Simulation summary

[HSE06 + spin-orbit coupling] BaTl2 (space group P6_3/mmc, No. 194): 300 K conductivity-to-relaxation-time ratio (undoped) = 37 ×10¹⁸ per Ω m s, 600 K conductivity-to-relaxation-time ratio (undoped) = 44 ×10¹⁸ per Ω m s, 900 K conductivity-to-relaxation-time ratio (undoped) = 52 ×10¹⁸ per Ω m s
[HSE06 + spin-orbit coupling] wurtzite BP (space group P6_3mc, No. 186), free holes: Seebeck coefficient α for a doping density of 1e+18/cm³ at 300 K = 433 μV/K, Seebeck coefficient α for a doping density of 1e+19/cm³ at 300 K = 244 μV/K, Seebeck coefficient α for a doping density of 1e+20/cm³ at 300 K = 90 μV/K
[DFT-HSE06] Ba2InUO6 (space group I4/m, No. 87): max abs(m) in U atomic spheres = 0.87 μ_B
[r2SCAN+U] CrSnO4 (space group P21/c): effective valence band density of states (300 K) = 1.4e+20 cm⁻³, energy separation to the next valence band of the same spin = 0.00 eV, energy separation between the spin-up and spin-down valence-band maxima = 0.45 eV
[r2SCAN with HSE06 band edges] MgGeN2 (space group I-42d, No. 122), Ge-on-Mg antisite defect (Ge_{Mg}), in equilibrium with the phases into which the crystal would decompose: defect formation energy at the valence band maximum (q = +2) = -2.34 eV, defect formation energy at the valence band maximum (q = 0) = 4.25 eV, defect formation energy at the valence band maximum (q = -1) = 8.56 eV
[DFT-r2SCAN] SrLu2O4 (space group Pnma, No. 62), at 300 K: phononic part of the thermal conductivity for heat flow along the crystallographic a axis = 4.2 W m⁻¹ K⁻¹, κL along b = 10 W m⁻¹ K⁻¹, c-axis phonon thermal conductivity kph = 3.9 W m⁻¹ K⁻¹
[DFT-r2SCAN] CeCr2Al20(110) surface (space group Fd-3m, No. 227), a half layer of CrAl termination above 2 Al: shift of the outer Al atoms toward the vacuum, relative to the slab midplane = -0.30 Å, shift of the outer Cr atoms toward the vacuum, relative to the slab midplane = 0.00 Å
[r2SCAN+rVV10] amorphous 75.4Al2O3–24.6TiO2 (mol%) (remark: a learned potential made the glass): harmonic specific heat at 500 K = 0.976 J/(g K), harmonic specific heat at 600 K = 1.03 J/(g K)
[r2SCAN+rVV10] C10H8Cl4N2Zn (space group P-1, No. 2): hole mass along the a-axis = 2.8 m_e, hole mass 27° off [011] = 30 m_e
[r2SCAN+rVV10] FrIn3Cl8 (space group P-3m1): V/N = 42.0 Å3/atom
[DFT-PBEsol] CaLa2PtN (space group P4/mmm, No. 123): enthalpy of formation = -0.85 eV/atom
[DFT-PBEsol] ScZn2SbO6 (space group R3, No. 146): reciprocal of the direction-averaged inverse hole effective mass = 3.606 m_e, Voigt–Reuss–Hill shear modulus = 77.72 GPa, Hill-averaged Young's modulus = 204.3 GPa, elastic stiffness constant C11 = 311.8 GPa, elastic stiffness constant C12 = 149.7 GPa